First-principles data

Crystal; Space group; Theory; Result; expt.
tetragonal Mg1 Ni2 Y3; P4/mmm, No. 123; r²SCAN; "E_hull 47 meV/atom; E_coh 4.14 eV/atom; total density of states (TDOS) at EF 0.76 per eV per atom; bare electronic specific heat coefficient γ 10.74 mJ/(mol K²); mass density 5.10 g/cm3"; -
orthorhombic Ag2 Al1 Ga1 Sr1; Imm2, No. 44; r²SCAN; "E_hull 55 meV/atom; E_coh 3.09 eV/atom; total density of states (TDOS) at EF 0.34 per eV per atom; bare electronic specific heat coefficient γ 3.95 mJ/(mol K²); mass density 6.00 g/cm3"; -
orthorhombic B4 Mo1 W3; Imm2, No. 44; r²SCAN; "E_hull 0.0 meV/atom; E_coh 7.21 eV/atom; total density of states (TDOS) at EF 0.29 per eV per atom; bare electronic specific heat coefficient γ 5.44 mJ/(mol K²); mass density 13.88 g/cm3; ΔEf with SOC -0.402 eV/atom"; -
rhombohedral Ba1 Ir2 O6; R3, No. 146; r²SCAN; "E_hull 44 meV/atom; E_coh 5.09 eV/atom; total density of states (TDOS) at EF 0.29 per eV per atom; bare electronic specific heat coefficient γ 6.12 mJ/(mol K²); mass density 7.37 g/cm3; ΔEf with SOC -1.411 eV/atom"; -
cubic Sb1 Ti3; Pm-3n, No. 223; r²SCAN; "E_hull 0.0 meV/atom; E_coh 4.59 eV/atom; total density of states (TDOS) at EF 0.64 per eV per atom; bare electronic specific heat coefficient γ 6.00 mJ/(mol K²); mass density 6.17 g/cm3; ΔEf with SOC -0.442 eV/atom"; -
hexagonal Ge2 Rh6 Si1; P-62m, No. 189; r²SCAN; "E_hull 71 meV/atom; E_coh 5.50 eV/atom; total density of states (TDOS) at EF 0.81 per eV per atom; bare electronic specific heat coefficient γ 17.19 mJ/(mol K²); mass density 10.41 g/cm3"; -
La3Mn4Si4; I-43m; r²SCAN; "E_hull 93 meV/atom; E_coh 4.47 eV/atom; total density of states (TDOS) at EF 0.47 per eV per atom; bare electronic specific heat coefficient γ 12.1 mJ/(mol K²); mass density 5.49 g/cm3"; -
monoclinic Cu2 Fe3 Pd6; C2/m, No. 12; r²SCAN; "E_hull 54 meV/atom; E_coh 4.33 eV/atom; total density of states (TDOS) at EF 0.53 per eV per atom; bare electronic specific heat coefficient γ 13.6 mJ/(mol K²); mass density 10.27 g/cm3"; -
HfFe6Ge6-type LuV6Sn6; -; r²SCAN; "E_hull 0.0 meV/atom; E_coh 4.24 eV/atom; total density of states (TDOS) at EF 0.30 per eV per atom; bare electronic specific heat coefficient γ 9.1 mJ/(mol K²); mass density 8.35 g/cm3; ΔEf with SOC -0.241 eV/atom"; -
orthorhombic Au3 Y1; Pmmn, No. 59; r²SCAN; "E_hull 0.0 meV/atom; E_coh 4.36 eV/atom; total density of states (TDOS) at EF 0.32 per eV per atom; bare electronic specific heat coefficient γ 3.00 mJ/(mol K²); mass density 14.24 g/cm3; ΔEf with SOC -0.760 eV/atom"; -
hexagonal In2 Pd3 Sr1; P6/mmm, No. 191; r²SCAN; "E_hull 20 meV/atom; E_coh 3.85 eV/atom; total density of states (TDOS) at EF 0.22 per eV per atom; bare electronic specific heat coefficient γ 3.12 mJ/(mol K²); mass density 8.33 g/cm3"; -
InSbS2; R-3m; r2SCAN+rVV10; "E_hull 107 meV/atom; E_coh 3.35 eV/atom; total density of states (TDOS) at EF 0.15 per eV per atom; bare electronic specific heat coefficient γ 1.40 mJ/(mol K²); mass density 5.08 g/cm3; ΔEf with SOC -0.444 eV/atom"; -
orthorhombic Mg5 Sn3; Cmmm, No. 65; r²SCAN; "E_hull 125 meV/atom; E_coh 2.41 eV/atom; total density of states (TDOS) at EF 0.31 per eV per atom; bare electronic specific heat coefficient γ 5.84 mJ/(mol K²); mass density 4.21 g/cm3; ΔEf with SOC -0.120 eV/atom"; -
monoclinic H4 Rh1 Th1; P21/m, No. 11; r²SCAN; "E_hull 0.0 meV/atom; E_coh 3.97 eV/atom; total density of states (TDOS) at EF 0.20 per eV per atom; bare electronic specific heat coefficient γ 2.76 mJ/(mol K²); mass density 9.26 g/cm3; ΔEf with SOC -0.517 eV/atom"; -
tetragonal Mg1 Pd6 Ta1; P4/mmm, No. 123; r²SCAN; "E_hull 0.0 meV/atom; E_coh 4.84 eV/atom; total density of states (TDOS) at EF 0.30 per eV per atom; bare electronic specific heat coefficient γ 5.68 mJ/(mol K²); mass density 11.56 g/cm3; ΔEf with SOC -0.555 eV/atom"; -
orthorhombic Au1 Zn3; Pmmn, No. 59; r²SCAN; "E_hull 12 meV/atom; E_coh 2.13 eV/atom; total density of states (TDOS) at EF 0.21 per eV per atom; bare electronic specific heat coefficient γ 2.00 mJ/(mol K²); mass density 11.03 g/cm3; ΔEf with SOC -0.178 eV/atom"; Au1 Zn3 (Pm-3n): formation enthalpy = -93.8 kJ/mol (298 K)